{"compound": "In₀.₅Al₀.₃₁₂₅Ga₀.₁₈₇₅P/In₀.₁₈₇₅Al₀.₁₈₇₅Ga₀.₆₂₅As heterojunction (substrate: GaAs(001))", "method": "HSE06+SOC", "valence band offset (first layer relative to the second layer) [eV]": -0.635, "calculated E_g(first layer) [eV]": 2.198, "calculated E_g(second layer) [eV]": 1.336}
{"compound": "ordered CuIn₀.₅Al₀.₅Te₂", "space_group": "I4̄", "system": "F at the Te position", "method": "hybrid DFT (HSE06)", "remark": "further charges may be stable", "charge-state transition level (-/+) referenced to the VBM [eV]": 0.62, "charge-state transition level (-/+) under the CBM [eV]": 0.93}
{"compound": "lithium orthothioborate (Li₃BS₃)", "space_group": "Pnma", "method": "DFT (r2SCAN)", "average electron effective mass [m_e]": 1.70}
{"compound": "CaScNpO₆", "space_group": "P3̄1c", "method": "r2SCAN+SOC", "valence-band spin splitting [meV]": 0.00, "valence-band spin-splitting coefficient α [eV Å]": 0.00, "CB spin splitting [meV]": 0.00, "conduction-band spin-splitting constant α [eV Å]": 0.00}
{"compound": "potassium fluoroselenite (KSeO₂F)", "space_group": "P2₁/m", "method": "hybrid DFT (HSE06)", "calculated E_gap [eV]": 4.78}
{"compound": "BaTiTe₃", "space_group": "C222₁", "method": "hybrid DFT (HSE06)", "calculated E_g^SOC [eV]": 0.00}
{"compound": "C₁₈H₈Cl₂CuI₂N₂O₂", "space_group": "P2₁/c", "method": "r2SCAN+rVV10", "zz component of the I electric-field-gradient tensor in its principal axis system [×10²¹ V/m²]": 108, "EFG asymmetry (I)": 0.13, "unsigned quadrupole coupling constant (QCC) of I [MHz]": 1803, "maximum iodine nuclear quadrupole resonance (NQR) frequency [MHz]": 539, "zz component of the Cl electric-field-gradient tensor in its principal axis system [×10²¹ V/m²]": 35.3, "EFG asymmetry (Cl)": 0.04}
{"compound": "P-3m1 HfS2(0001) on F-43m AlP(110)", "method": "r2SCAN+rVV10", "work of separation W_sep [J/m^2]": 0.220, "minimum atom–atom distance between film and substrate [Å]": 3.30, "interfacial dipole energy [eV]": 0.0533}
{"compound": "Zr₂SnPtSe₈", "space_group": "P3m1", "method": "r2SCAN+D3(BJ)", "E_f [eV per atom]": -1.01}
{"compound": "ordered Hf₀.₅Zr₀.₅Au", "space_group": "P4mm", "method": "DFT (r2SCAN)", "G-modulus [GPa]": 63.9, "Young's modulus [GPa]": 167, "Poisson's ratio ν": 0.31, "density [g/cm³]": 14.1, "bulk modulus −V(∂P/∂V) [GPa]": 144, "A_U": 0.60}
{"compound": "Ni14PdCu", "space_group": "Amm2", "method": "DFT (r2SCAN)", "density of states at the Fermi energy [per eV per atom]": 1.13}
{"compound": "ordered AlAs₀.₆Sb₀.₄", "space_group": "Cm", "method": "MS2", "remark": "doubtful", "directionally averaged hole effective mass (harmonic mean) [m_e]": 0.380}